DFT results

Crystal & Space group & Case & Method & Volume [A^3/atom] \\
\hline
Mg$_{3}$HgZnTe$_{5}$ & R3m, No. 160 & - & PET-MAD-S 1.6 (machine-learned potential) & 33.0 \\
In$_{2}$Al$_{2}$PAs$_{3}$ & P$\bar{4}$m2, No. 115 & - & DFT (LDA) & 24.0 \\
PtPd$_{3}$ & P$\bar{6}$m2, No. 187 & - & optB88-vdW & 15.4 \\
PdZn$_{3}$ & I4/mmm, No. 139 & - & PET-OMat-S (machine-learned potential) & 14.5 \\
Ga$_{5}$Al$_{2}$As$_{4}$Sb$_{3}$ & R3m, No. 160 & (10$\bar{1}$0) biaxial strain, ε = -1% & r2SCAN+D4 & 24.8 \\
Ni$_{2}$CrSe$_{4}$ & P$\bar{1}$, No. 2 & - & DFT (r2SCAN) & 18.3 \\
HgGeTe & Pnma, No. 62 & - & r2SCAN+rVV10 & 30.2 \\
Mg$_{2}$LaTaO$_{6}$ & R$\bar{3}$, No. 148 & uniaxial [11$\bar{2}$0] strain of +1% & PET-MAD-S 1.6 (machine-learned potential) & 12.9 \\